Computed values

platinous sulfide [P42/m], -4.5% uniaxial strain parallel to [110]
functional: r2SCAN meta-GGA
min. optical phonon freq. at Γ (imag. as negative): 80.46 cm⁻¹

Cs2TeSOF4 [Cm]
functional: r2SCAN meta-GGA
min. optical phonon freq. at Γ (imag. as negative): 40.33 cm⁻¹
average high-frequency dielectric constant: 2.571
mean long-wavelength refractive index: 1.604

Ta4W [R-3m], -3% uniaxial strain parallel to [11-20]
functional: r2SCAN meta-GGA
min. optical phonon freq. at Γ (imag. as negative): 128.1 cm⁻¹

arsenic sulfoiodide [C2/m], same cell size and shape as SbSI
functional: MACE-MPA-0+D3(BJ) (machine-learned potential)
min. optical phonon freq. at Γ (imag. as negative): -60.07 cm⁻¹